Simulation summary

Nb2YKCl12 (space group P4/mcc) by r2SCAN+rVV10 → volume of the conventional unit cell 827.8 Å³, number of formula units Z 2, volume per atom 25.87 Å³
PtSr4I4 (space group C2/m) by r2SCAN+rVV10 → volume of the unit cell (18 atoms) 697.5 Å³
Ni2IrCo3 (space group P2/m) by PET-OMat-S (machine-learned potential) → unit cell volume (6 atoms) 69.52 Å³
AlN (space group Fm-3m) by revTPSS → cell volume (8 atoms) 66.68 Å³, volume per atom 8.335 Å³
HfSc2YP4 (space group P2/m) by r2SCAN → unit cell volume 155.5 Å³, number of atoms in the cell 8
TiScGeN (space group P-3m1) by PET-MAD-S 1.6 (machine-learned potential) → volume of the unit cell 111.2 Å³, number of formula units Z 2, volume per atom 13.90 Å³
SnP2SeS5 (space group P1) by HSE06+D3 → unit cell volume (9 atoms) 198.2 Å³, volume per atom 22.02 Å³
AuLiS (space group Cmme) by HSE06+D3 → volume of the conventional unit cell (12 atoms) 212.5 Å³
Ti2Se2S (space group Immm) by r2SCAN → cell volume V (Z = 2) 193.3 Å³
α-selenium dioxide by SCAN → unit cell volume 357.6 Å³, number of atoms in the cell 24
CuCd2InS4 (space group Cm) by MACE-MPA-0 (machine-learned potential) → volume of the conventional unit cell (16 atoms) 384.9 Å³
NiPdZn4 (space group C2/m) by r2SCAN → cell volume V (Z = 2) 157.4 Å³
Zn2AgNi2Ca (space group P-3m1) by PBEsol → unit-cell volume 97.00 Å³, number of atoms in the cell 6
B1 rubidium hydride by LDA → conventional cell volume 191.9 Å³, number of formula units Z 4
ScCa3NSb2 (space group Immm) by MS1 → volume of the unit cell (14 atoms) 347.0 Å³
AuPt8B5 (space group C2/m) by r2SCAN → unit cell volume (Z = 2) 364.0 Å³
gallium antimonide (space group R-3m) by r2SCAN → cell volume V (hexagonal axes, 12 atoms) 349.5 Å³
TiHfN2O (space group I4mm) by SevenNet-0 (machine-learned potential) → volume of the conventional unit cell (10 atoms) 159.0 Å³
double perovskite NbScBa2O6 by r2SCAN+rVV10 → volume of the unit cell 554.0 Å³, number of atoms in the cell 40, volume per atom 13.85 Å³
Ga5CuSe8 (space group P-42m) by LDA → unit cell volume 317.9 Å³, number of atoms in the cell 14
Ni2Cu2InSn (space group P-6m2) by PBEsol → unit cell volume 84.13 Å³, number of formula units Z 1
Sn2InMg9 (space group P4/mmm) by SevenNet-0 (machine-learned potential) → unit cell volume (12 atoms) 273.4 Å³
Ga2Cu2Sc2Y (space group R-3m) by r2SCAN → volume of the conventional unit cell (hexagonal axes) 401.5 Å³, number of atoms in the cell 21
Cd2Li7 (space group P-3m1) by r2SCAN → unit cell volume 166.5 Å³, number of atoms in the cell 9